Calculated properties

Q: What does phonons alone in PBEsol, with the spins held in order, at 300 K give for FeCo$_{4}$Al (C2/m)?
A: The phonon-limited mean free path of electrons at 300 K is 20.4 nm and the phonon-limited resistivity at 300 K is 7.37 μΩ cm.